First-principles data

formula	space group	case	method	remark	result	experiment
orthorhombic Ag2BiSbSe4	Imma, #74	vacant Ag site (VAg), 4a site at (0, 0, 0)	r²SCAN with HSE06 band edges	-	ε(0/-1) − Ev 0.00 eV; Ec − ε(0/-1) 0.66 eV	-
Hf3GeO8	I-42m	interstitial H	DD-RSH-CAM	further charges may be stable	ε(+1/-1) − Ev 5.05 eV; Ec − ε(+1/-1) 2.45 eV	-
cubic In4As3P	P-43m, #215	Sn incorporated on the In sublattice (SnIn)	HSE06	-	ε(+1/0) − Ev 0.65 eV; Ec − ε(+1/0) 0.00 eV	-
Remeika phase La3Ru4Sn13	-	(111) slab, outermost layer 3 Sn, subsurface 3 Sn and, on the other side, outermost layer 3 Sn, subsurface Sn and 3 Sn	r²SCAN	-	average surface energy 1.14 J m⁻²; azimuthally averaged mean surface stress (tensile > 0) 0.5 N/m	-
orthorhombic MnPtO4	P21212, #18	-	r²SCAN+U	-	formation energy from the elements -1.25 eV per atom	-
triclinic Li4P2O7	P-1, #2	absolute temperature 600 K	r²SCAN	-	median mean free path of heat-carrying phonons 21 nm; median phonon group velocity (heat-carrying modes) 3.5 km s⁻¹; median relaxation time τ of the heat carriers 5.3 ps	-
tetragonal MgAu5Zn4	P4/mmm, #123	-	r²SCAN	-	modulus of rigidity 27.0 GPa; modulus of elasticity in tension 75.6 GPa; Poisson's ratio 0.40; density 13.2 g/cm^3; bulk modulus (K) 124 GPa; universal elastic anisotropy (AU) 5.2	-
orthorhombic Ba2Ge3	Imm2, #44	-	r²SCAN	-	CIELAB lightness L* 66; color coordinate a* 2; b* value -6; CIELAB chroma 7	-
hexagonal K6NbP4	P63mc, #186	-	r²SCAN+rVV10	-	K 3p electron count per atom (filled states) 6.0; occupied K 3p band center relative to the Fermi level -14.27 eV; Nb 4d electron count per atom (filled states) 4.1; P 3p electron count per atom (filled states) 4.3; occupied P 3p band center relative to the Fermi level -1.21 eV	-
orthorhombic Ge2Te2S	Cmc21, #36	(001) slab, outermost layer Ge, subsurface S (out of TeS) and Te	r²SCAN+rVV10	-	work function Φ 4.66 eV	-
hexagonal YZr5Al3	P63/mcm, #193	-	r²SCAN	-	worst-axis ρ0λ 20.9 ×10⁻¹⁶ Ω m²	-
orthorhombic NiPt	Cmmm, #65	-	r²SCAN+SOC	-	net spin magnetization 0.52 T	NiPt (disordered, Fm-3m): saturation moment per atom 0.25 μB (disordered, vibrating sample magnetometer)
tetragonal TlSr4Al2O9	I4/mmm, #139	-	r²SCAN	-	ε2^inter(0.5 eV) 2.1; ε2^inter(0.75 eV) 1.0; ε2^inter(1 eV) 1.4; ε2^inter(1.25 eV) 0.82; ε2^inter(1.5 eV) 0.33; ε2^inter(2 eV) 1.5	-
tetragonal TaNb2Ir3	P4/mmm, #123	-	r²SCAN	-	Ta 5d projected DOS at the Fermi level (states/eV per Ta atom) 0.88; Nb 4d projected DOS at the Fermi level (states/eV per Nb atom) 0.91; Ir 5d projected DOS at the Fermi level (states/eV per Ir atom) 0.39	-
tetragonal Pd9GaSb2	P4/mmm, #123	-	r²SCAN	-	unscreened Drude ħω_p 2.95 eV; minimum unscreened ħω_p over polarizations 2.47 eV; plasmonic quality factor −ε1/ε2 at 633 nm 0.13; solar energy absorption of an opaque layer 37 %; luminous transmittance T_lum for a 10 nm thin film 14 %; width of the hyperbolic region 0.00 eV	-
Cr3TeI6Cl	P3m1	-	HSE06	-	calculated monolayer energy gap 1.65 eV	-
orthorhombic ZrNiCd	Cmcm, #63	-	r²SCAN	-	Vzz(Zr) 3.13 ×10²¹ V/m²; asymmetry parameter of the electric field gradient at Zr 0.12; unsigned quadrupole coupling constant (QCC) of Zr 13.3 MHz; highest nuclear quadrupole resonance frequency of zirconium 3.98 MHz; Vzz(Ni) 6.61 ×10²¹ V/m²; asymmetry parameter of the electric field gradient at Ni 0.03	-
monoclinic Tl2InUTe4	P2/m, #10	-	r²SCAN+rVV10	-	worst-axis ρ0λ 306 ×10⁻¹⁶ Ω m²	-
orthorhombic PmBiPa2O8	Pmmm, #47	-	r²SCAN	4f levels left out	ΔE_hull 20 meV per atom; density 9.63 g/cm^3	-
orthorhombic CoPS	Pbca, #61	-	r²SCAN	-	electron density-of-states effective mass 2.4 m_0; conduction band effective density of states Nc at 300 K 9.2e+19 cm⁻³; splitting between the lowest and second-lowest conduction bands 0.08 eV; hole mass 0.63 m_0; density of states effective mass of holes 1.5 m_0; VB effective density of states at 300 K 4.8e+19 cm⁻³	-
monoclinic Cs8In2O7	P21/c, #14	-	r²SCAN+rVV10	-	In–O nearest-neighbor distance 2.06 Å; Cs–O nearest-neighbor distance 2.81 Å	-
NaMnMoO5	Cm	-	r²SCAN+U	-	bulk modulus B 62 GPa	-
cubic MgZn7Se8	F-43m, #216	vacant Se site (VSe), crystallographic site 16e, x/a = 0.63, y/b = 0.63, z/c = 0.63	DD-RSH-CAM	further charges may be stable	ε(+2/0) − Ev 2.05 eV; Ec − ε(+2/0) 1.12 eV	-
tetragonal Ta4Nb3Ru	P4/mmm, #123	-	r²SCAN	-	modulus of rigidity 66.0 GPa; modulus of elasticity in tension 179 GPa; Poisson's ratio 0.36; density 13.2 g/cm^3; bulk modulus (K) 209 GPa; universal elastic anisotropy (AU) 0.02	-
tetragonal Sr2GeO4	I4/mmm, #139	-	r²SCAN	-	Ge–O nearest-neighbor distance 1.90 Å; Sr–O nearest-neighbor distance 2.49 Å	-
CuSbTeSe	Cmc21	-	HSE06	-	atomic volume 28.5 Å³ per atom	-
tetragonal Sr2Ni4ZnSb3	P-4m2, #115	-	r²SCAN	-	ε′(633 nm) -4.9; Im(ε) at 633 nm 13	-
rhombohedral Li2CaSnBr6	R3, #146	-	HSE06	-	calculated band-gap energy 4.04 eV	-
tetragonal La2Pt4ZnGe3	P-4m2, #115	-	r²SCAN	-	ε′(633 nm) -0.52; Im(ε) at 633 nm 13	-
cubic HgLaScCd	F-43m, #216	-	GGA-PBEsol	-	atomic volume 25.2 Å³ per atom	-
orthorhombic TiNbAuZn	Pmmm, #47	-	r²SCAN	-	worst-axis ρ0λ 14.7 ×10⁻¹⁶ Ω m²	-
tetragonal CuAlS2 (101) covered by cubic ScN (100)	-	-	r²SCAN+rVV10	-	separation work 0.84 J m⁻²; shortest film–substrate distance 1.93 Å; dipole-induced potential shift at the interface -1.11 eV	-